Computed values

Crystal & Symmetry & Theory & Computed absorption onset relative to the band gap [eV] & Direct absorption onset at α = 10 μm⁻¹ [eV] & Absorption coefficient at 589 nm from direct transitions [per μm] & Maximum theoretical PV efficiency for a 0.5-micrometer-thick absorber (direct absorption only) [%] \\
\hline
monoclinic Tl$_3$Pb$_2$SbS$_6$ & C2/m, No. 12 & r²SCAN+rVV10 shifted to the HSE06 gap & 0.32 & 1.37 & 11 & 14.4 \\